Sr2AuAg (P4/mmm) by PBEsol -> unit-cell volume (4 atoms) 109.3 Å³
Ga₂S₂Te (I4₁md) by PET-OMat-S (machine-learned potential) -> unit-cell volume 540.3 Å³, number of formula units Z 4, volume per atom 27.01 Å³
Al₂MoTi (Imm2) by MACE-MPA-0 (machine-learned potential) -> unit-cell volume 124.3 Å³, number of formula units Z 2
Cr₃C₂ (chrome carbide) (R-3c) by r2SCAN -> unit-cell volume (hexagonal axes) 293.7 Å³, number of formula units Z 6
Pt₆Fe₅Mn (Cmmm) by r2SCAN (remark: not the ground state) -> unit-cell volume (24 atoms) 338.3 Å³
Mg₂BaP₂ (P-3m1) by PBE -> unit-cell volume 127.0 Å³, number of atoms in the cell 5, volume per atom 25.40 Å³
Al₂PtLiO₄ (P-3m1) by PBE -> unit-cell volume 75.76 Å³, number of formula units Z 1
RuLaNa₂O₆ (I4/mmm) by r2SCAN -> unit-cell volume (Z = 2) 298.2 Å³